| Crystal | Space group | Theory | Result |
|---|---|---|---|
| film of TiSi₂(010) (Cmcm) on Li₃P(0001) | - | r²SCAN+rVV10 | shortest distance across 2.41 Å; interface dipole 1.66 eV |
| monoclinic La₆P₂NS₃ | C2/m | r²SCAN+rVV10 | colour CIELAB (L*) 49; colour CIELAB (a*) -10; colour CIELAB (b*) -14; colour CIELAB (C*) 17 |